- monoclinic Y<sub>2</sub>GeO<sub>5</sub> (C2/c): SevenNet-0 (machine-learned potential) unit cell volume 941.1 Å³, number of formula units Z 8